Simulation summary

When U6Ni (I4/mcm) is calculated with DFT (r2SCAN), the electrons per atom (filled shells, U 6d) is 2.6, the band centre from the Fermi level (filled shells, U 6d) is -2.29 eV, the electrons per atom (filled shells, U 5f) is 3.0, the band centre from the Fermi level (filled shells, U 5f) is -0.99 eV, the electrons per atom (filled shells, Ni 3d) is 8.6 and the band centre from the Fermi level (filled shells, Ni 3d) is -2.82 eV. We ran DFT (r2SCAN) on Y2MnB10 (Pbam) and found that its electrons per atom (filled shells, Y 4d) is 1.7, its band centre from the Fermi level (filled shells, Y 4d) is -4.26 eV, its electrons per atom (filled shells, Mn 3d) is 5.7, its band centre from the Fermi level (filled shells, Mn 3d) is -2.69 eV, its electrons per atom (filled shells, B 2p) is 2.5 and its band centre from the Fermi level (filled shells, B 2p) is -5.15 eV. When CsMn2InCl6 (C2/c) is calculated with r2SCAN+U+rVV10, the electrons per atom (filled shells, Cs 5p) is 6.0, the band centre from the valence band top (filled shells, Cs 5p) is -7.67 eV, the electrons per atom (filled shells, Mn 3d) is 5.2, the band centre from the valence band top (filled shells, Mn 3d) is -3.58 eV, the electrons per atom (filled shells, In 5s) is 1.9 and the band centre from the valence band top (filled shells, In 5s) is -2.04 eV. We ran r2SCAN+U on Co3Sb4O6F6 (R3) and found that its electrons per atom (filled shells, Co 3d) is 7.1, its band centre from the valence band top (filled shells, Co 3d) is -2.16 eV, its electrons per atom (filled shells, Sb 5s) is 1.5, its band centre from the valence band top (filled shells, Sb 5s) is -6.07 eV, its electrons per atom (filled shells, Sb 5p) is 1.5 and its band centre from the valence band top (filled shells, Sb 5p) is -3.67 eV. We ran DFT (r2SCAN) on TiW3Fe8 (P3m1) and found that its electrons per atom (filled shells, Ti 3d) is 2.9, its band centre from the Fermi level (filled shells, Ti 3d) is -1.95 eV, its electrons per atom (filled shells, W 5d) is 5.1, its band centre from the Fermi level (filled shells, W 5d) is -2.52 eV, its electrons per atom (filled shells, Fe 3d) is 6.7 and its band centre from the Fermi level (filled shells, Fe 3d) is -2.75 eV. We ran DFT (r2SCAN) on Cr3Pd12Zn (P4/mmm) and found that its electrons per atom (filled shells, Cr 3d) is 4.8, its band centre from the Fermi level (filled shells, Cr 3d) is -1.85 eV, its electrons per atom (filled shells, Pd 4d) is 9.3, its band centre from the Fermi level (filled shells, Pd 4d) is -2.77 eV, its electrons per atom (filled shells, Zn 3d) is 10 and its band centre from the Fermi level (filled shells, Zn 3d) is -6.99 eV. When MgSiO3 (Pna21) is calculated with DFT (r2SCAN), the electrons per atom (filled shells, Si 3p) is 0.9, the band centre from the valence band top (filled shells, Si 3p) is -4.35 eV, the electrons per atom (filled shells, O 2p) is 5.3 and the band centre from the valence band top (filled shells, O 2p) is -2.55 eV. When BaSrPt8B2 (P6/mmm) is calculated with DFT (r2SCAN), the electrons per atom (filled shells, Ba 5p) is 6.0, the band centre from the Fermi level (filled shells, Ba 5p) is -12.61 eV, the electrons per atom (filled shells, Pt 5d) is 9.0, the band centre from the Fermi level (filled shells, Pt 5d) is -3.16 eV, the electrons per atom (filled shells, B 2p) is 2.6 and the band centre from the Fermi level (filled shells, B 2p) is -5.15 eV. We ran DFT (r2SCAN) on UAuSb2 (P4/nmm) and found that its electrons per atom (filled shells, Sb 5s) is 1.6, its band centre from the Fermi level (filled shells, Sb 5s) is -9.58 eV, its electrons per atom (filled shells, Sb 5p) is 3.3 and its band centre from the Fermi level (filled shells, Sb 5p) is -3.16 eV. When Mn4AuGeC2 (P-6m2) is calculated with DFT (r2SCAN), the electrons per atom (filled shells, Ge 4p) is 2.9, the band centre from the Fermi level (filled shells, Ge 4p) is -4.52 eV, the electrons per atom (filled shells, C 2p) is 3.4 and the band centre from the Fermi level (filled shells, C 2p) is -5.35 eV. We ran r2SCAN+rVV10 on C18H14N2O5 (Cmc21) and found that its electrons per atom (filled shells, N 2p) is 3.4 and its band centre from the valence band top (filled shells, N 2p) is -3.46 eV. We ran DFT (r2SCAN) on LaIr2Sn2 (P2_1/m) and found that its electrons per atom (filled shells, Sn 5s) is 1.3, its band centre from the Fermi level (filled shells, Sn 5s) is -7.95 eV, its electrons per atom (filled shells, Sn 5p) is 2.6 and its band centre from the Fermi level (filled shells, Sn 5p) is -3.39 eV. When Pt5Cu4Ga (P4/mmm) is calculated with DFT (r2SCAN), the electrons per atom (filled shells, Pt 5d) is 9.1, the band centre from the Fermi level (filled shells, Pt 5d) is -3.23 eV, the electrons per atom (filled shells, Cu 3d) is 9.7, the band centre from the Fermi level (filled shells, Cu 3d) is -2.32 eV, the electrons per atom (filled shells, Ga 4s) is 1.0 and the band centre from the Fermi level (filled shells, Ga 4s) is -8.30 eV. When Fr4Ag3F10 (I4/mmm) is calculated with DFT (r2SCAN), the electrons per atom (filled shells, Ag 4d) is 9.4, the band centre from the Fermi level (filled shells, Ag 4d) is -2.76 eV, the electrons per atom (filled shells, F 2p) is 5.7 and the band centre from the Fermi level (filled shells, F 2p) is -3.16 eV. When La3GeP (Pmmn) is calculated with r2SCAN+rVV10, the electrons per atom (filled shells, Ge 4p) is 3.0, the band centre from the Fermi level (filled shells, Ge 4p) is -1.49 eV, the electrons per atom (filled shells, P 3p) is 3.7 and the band centre from the Fermi level (filled shells, P 3p) is -2.92 eV. We ran DFT (r2SCAN) on VMnPtGa (F-43m) and found that its electrons per atom (filled shells, Ga 4s) is 1.3, its band centre from the Fermi level (filled shells, Ga 4s) is -7.30 eV, its electrons per atom (filled shells, Ga 4p) is 2.7 and its band centre from the Fermi level (filled shells, Ga 4p) is -3.68 eV. When CaPdZn (C2/m) is calculated with DFT (r2SCAN), the electrons per atom (filled shells, Pd 4d) is 9.7, the band centre from the Fermi level (filled shells, Pd 4d) is -3.02 eV, the electrons per atom (filled shells, Zn 3d) is 10 and the band centre from the Fermi level (filled shells, Zn 3d) is -7.40 eV. We ran DFT (r2SCAN) on CrFeGaC (P-3m1) and found that its electrons per atom (filled shells, Ga 4p) is 2.3, its band centre from the Fermi level (filled shells, Ga 4p) is -3.71 eV, its electrons per atom (filled shells, C 2p) is 3.3 and its band centre from the Fermi level (filled shells, C 2p) is -5.13 eV. When La2CuAuAl6 (P4mm) is calculated with DFT (r2SCAN), the electrons per atom (filled shells, Au 5d) is 9.5, the band centre from the Fermi level (filled shells, Au 5d) is -5.72 eV, the electrons per atom (filled shells, Al 3p) is 2.2 and the band centre from the Fermi level (filled shells, Al 3p) is -3.01 eV. When Ca2Ir3PdGa4 (P-4m2) is calculated with DFT (r2SCAN), the electrons per atom (filled shells, Ga 4p) is 2.2 and the band centre from the Fermi level (filled shells, Ga 4p) is -3.43 eV. When Ba2Pt5Au12 (R-3m) is calculated with DFT (r2SCAN), the electrons per atom (filled shells, Ba 5p) is 6.0, the band centre from the Fermi level (filled shells, Ba 5p) is -13.24 eV, the electrons per atom (filled shells, Pt 5d) is 9.2, the band centre from the Fermi level (filled shells, Pt 5d) is -2.56 eV, the electrons per atom (filled shells, Au 5d) is 9.7 and the band centre from the Fermi level (filled shells, Au 5d) is -4.27 eV. When Sc4RhTe (Pnma) is calculated with DFT (r2SCAN), the electrons per atom (filled shells, Sc 3d) is 1.9, the band centre from the Fermi level (filled shells, Sc 3d) is -1.63 eV, the electrons per atom (filled shells, Rh 4d) is 8.4, the band centre from the Fermi level (filled shells, Rh 4d) is -2.96 eV, the electrons per atom (filled shells, Te 5s) is 1.7 and the band centre from the Fermi level (filled shells, Te 5s) is -12.68 eV. We ran DFT (r2SCAN) on Ca2Pd3AuSb4 (P-4m2) and found that its electrons per atom (filled shells, Pd 4d) is 9.4, its band centre from the Fermi level (filled shells, Pd 4d) is -3.40 eV, its electrons per atom (filled shells, Au 5d) is 9.7, its band centre from the Fermi level (filled shells, Au 5d) is -5.09 eV, its electrons per atom (filled shells, Sb 5s) is 1.7 and its band centre from the Fermi level (filled shells, Sb 5s) is -9.72 eV. When Ni4AlGe (Pmc2_1) is calculated with DFT (r2SCAN), the electrons per atom (filled shells, Ni 3d) is 8.9, the band centre from the Fermi level (filled shells, Ni 3d) is -2.06 eV, the electrons per atom (filled shells, Al 3p) is 2.4, the band centre from the Fermi level (filled shells, Al 3p) is -4.27 eV, the electrons per atom (filled shells, Ge 4s) is 1.4 and the band centre from the Fermi level (filled shells, Ge 4s) is -9.96 eV. When AuTlSb (Pna21) is calculated with r2SCAN+rVV10, the electrons per atom (filled shells, Au 5d) is 9.6, the band centre from the Fermi level (filled shells, Au 5d) is -4.98 eV, the electrons per atom (filled shells, Tl 6s) is 1.7, the band centre from the Fermi level (filled shells, Tl 6s) is -6.02 eV, the electrons per atom (filled shells, Tl 6p) is 1.6 and the band centre from the Fermi level (filled shells, Tl 6p) is -3.77 eV. When HfZr4N6 (Cmcm) is calculated with DFT (r2SCAN), the electrons per atom (filled shells, Hf 5d) is 2.0, the band centre from the Fermi level (filled shells, Hf 5d) is -4.74 eV, the electrons per atom (filled shells, Zr 4d) is 2.2, the band centre from the Fermi level (filled shells, Zr 4d) is -4.60 eV, the electrons per atom (filled shells, N 2p) is 4.2 and the band centre from the Fermi level (filled shells, N 2p) is -4.58 eV. When Pb2Zr3S8 (C2/m) is calculated with r2SCAN+rVV10, the electrons per atom (filled shells, Pb 6s) is 1.9, the band centre from the valence band top (filled shells, Pb 6s) is -6.78 eV, the electrons per atom (filled shells, Pb 6p) is 1.4, the electrons per atom (filled shells, Zr 4d) is 2.6, the electrons per atom (filled shells, S 3p) is 4.7 and the band centre from the valence band top (filled shells, S 3p) is -2.34 eV. We ran r2SCAN+rVV10 on La3NTeSe (P2_1/m) and found that its electrons per atom (filled shells, Te 5s) is 1.6, its band centre from the Fermi level (filled shells, Te 5s) is -11.88 eV, its electrons per atom (filled shells, Te 5p) is 4.5, its band centre from the Fermi level (filled shells, Te 5p) is -3.59 eV, its electrons per atom (filled shells, Se 4p) is 4.4 and its band centre from the Fermi level (filled shells, Se 4p) is -4.29 eV. We ran DFT (r2SCAN) on Ba2Pd4CuGa3 (P-4m2) and found that its electrons per atom (filled shells, Ba 5p) is 5.9, its band centre from the Fermi level (filled shells, Ba 5p) is -13.39 eV, its electrons per atom (filled shells, Pd 4d) is 9.4, its band centre from the Fermi level (filled shells, Pd 4d) is -3.17 eV, its electrons per atom (filled shells, Cu 3d) is 9.8 and its band centre from the Fermi level (filled shells, Cu 3d) is -2.38 eV. When Sr2CoO4 (Cmce) is calculated with r2SCAN+U, the electrons per atom (filled shells, Co 3d) is 6.8, the band centre from the valence band top (filled shells, Co 3d) is -4.78 eV, the electrons per atom (filled shells, O 2p) is 5.1 and the band centre from the valence band top (filled shells, O 2p) is -2.01 eV. When La(CN2)Cl (P2_1/m) is calculated with DFT (r2SCAN), the electrons per atom (filled shells, La 5d) is 1.2, the band centre from the valence band top (filled shells, La 5d) is -3.26 eV, the electrons per atom (filled shells, La 4f) is 0.2, the band centre from the valence band top (filled shells, La 4f) is -1.97 eV, the electrons per atom (filled shells, C 2p) is 1.9 and the band centre from the valence band top (filled shells, C 2p) is -4.52 eV. When Cs5BiH2 (Cmcm) is calculated with r2SCAN+rVV10, the electrons per atom (filled shells, Cs 5p) is 6.0, the band centre from the valence band top (filled shells, Cs 5p) is -10.04 eV, the electrons per atom (filled shells, Bi 6s) is 1.8, the band centre from the valence band top (filled shells, Bi 6s) is -8.87 eV, the electrons per atom (filled shells, Bi 6p) is 4.7 and the band centre from the valence band top (filled shells, Bi 6p) is -0.32 eV.